Computed values

CaLaNiGa (space group Amm2)
functional: DFT-r2SCAN
formation energy: -0.4 eV/atom